First-principles data

1. LaYNi2P2 (P-3m1): r2SCAN meta-GGA formation energy -1.30 eV/atom
2. TaRhGe (#62): DFT (PBE) formation energy -0.54 eV/atom
3. GaSbO3 (Pc): r2SCAN meta-GGA formation energy -1.69 eV/atom
4. TiVF6 (#148): r2SCAN+rVV10 formation energy -3.53 eV/atom
5. PdCrO2 (R-3m): r2SCAN meta-GGA formation energy -1.69 eV/atom
6. BN (boron nitride) (#187): r2SCAN+D4 formation energy -1.40 eV/atom; vs experimental value: BN (hexagonal (α, graphite-like), P63/mmc): formation enthalpy = -252.3 kJ/mol
7. ordered Zr0.25Ti0.75N (#123): DFT (PBEsol) formation energy -1.87 eV/atom
8. TlLu2CuTe4 (R3m): r2SCAN+rVV10 formation energy -1.05 eV/atom